Calculated properties

crystal & space group & case & theory & remark & result \\
\hline
C5H12O4 & I-4 & - & MS-B86bl & doubtful & hole mass (harmonic mean over directions) 3.715 m_e \\
HgSrO2 & R-3m & - & DFT (r2SCAN) & - & hole mass (harmonic mean over directions) 1.272 m_e \\
La$_2$GaFeO$_6$ & #148 & - & PBEsol+SOC & not the ground state; doubtful: the gap is so narrow that the bands may be inverted & hole mass (harmonic mean over directions) 1.077 m_e \\
C$_4$H$_7$BrINTe$_2$ & #9 & [001] axis strained by +2%, remaining dimensions unchanged & DFT-PBEsol & - & hole mass (harmonic mean over directions) 2.357 m_e; energy relative to the unstrained cell 0.280 meV/atom; uniaxial stress, positive in tension 0.262 GPa \\
Rb$_2$CsIrCl$_6$ & #87 & - & DFT-PBEsol & - & hole mass (harmonic mean over directions) 4.791 m_e \\
α-SrSiO3 & C2/c & - & DFT (r2SCAN) & doubtful & hole mass (harmonic mean over directions) 4.256 m_e \\
filled β-cristobalite-type CsTaN$_2$ & #227 & - & DFT-PBEsol & doubtful & hole mass (harmonic mean over directions) 0.481 m_e \\
C$_6$H$_{12}$N$_2$PdS$_4$ & #2 & (100) biaxial strain, ε = -3% & rVV10 & - & hole mass (harmonic mean over directions) 2.390 m_e; energy relative to the unstrained cell 0.948 meV/atom; mean in-plane stress, positive in tension -0.425 GPa \\